Simulation summary

At the DFT-r2SCAN level, K2Sn(OH)6 (R-3) shows a K-projected ⟨ωph⟩ of 126 cm-1, a Sn-projected ⟨ωph⟩ of 195 cm-1, an O-projected ⟨ωph⟩ of 388 cm-1 and a H-projected ⟨ωph⟩ of 1694 cm-1.